DFT results

| Compound | Space group | Functional | Unit cell volume [Å³] | Number of atoms in the cell |
|---|---|---|---|---|
| simple cubic elemental bismuth | Pm-3m | r2SCAN+rVV10 | 34.03 | 1 |